Calculated properties

crystal	functional	result
NaTl-type LiGa(111)/hexagonal WS2(0001) interface	r2SCAN+rVV10	shortest nearest-neighbor distance across the interface 2.41 Å; potential step due to the interface dipole -1.37 eV
cubic RuAl(100)/trigonal Te(10-10) interface	r2SCAN+rVV10	shortest nearest-neighbor distance across the interface 2.57 Å; potential step due to the interface dipole -0.34 eV
rock-salt TbAs(100)/cubic RuSi(100) interface	r2SCAN+rVV10	shortest nearest-neighbor distance across the interface 2.43 Å; potential step due to the interface dipole -0.67 eV
cubic C(111)/rhombohedral IrF3(0001) interface	r2SCAN+rVV10	shortest nearest-neighbor distance across the interface 2.05 Å